- AlPO4 (I-4): AFQMC on cohesion (against r2SCAN) correction by AFQMC to the cohesive energy -0.01 eV per atom